Computed values

Formula  Space group  System  Functional  Remark  Result
Mg₂Cd₂SeS₃  #1  -  r2SCAN meta-GGA  -  average high-frequency dielectric constant 4.966; static refractive index n(0) averaged over directions 2.228
Na2AgAsTe4  I-4  -  r2SCAN+D3(BJ)  doubtful  average high-frequency dielectric constant 12.11; static refractive index n(0) averaged over directions 3.481
Ca₂WS₅  #5  -  r2SCAN meta-GGA  doubtful  average high-frequency dielectric constant 5.938; static refractive index n(0) averaged over directions 2.437
FrKF₂  #166  (0001) plane strained biaxially by -3.6%  DFT-LDA  -  average high-frequency dielectric constant 2.450; static refractive index n(0) averaged over directions 1.565; optical anisotropy Δn (n_e − n_o) -0.041
Mg₄Al₃GaAs₄O₄  #1  -  r2SCAN meta-GGA  -  average high-frequency dielectric constant 6.586; static refractive index n(0) averaged over directions 2.566